r2SCAN predicts that CaYCu4 (space group Imm2) has a spectral width of the hyperbolic regime of 0.00 eV and an average interband ε₂ between 800 and 2500 nm of 38.

HSE06 gives orthorhombic ordered Ta0.5Nb0.5WCo6 (space group Fmm2) (remark: doubtful: it includes the strain energy of another functional's geometry) a formation enthalpy of 0.19 eV atom⁻¹.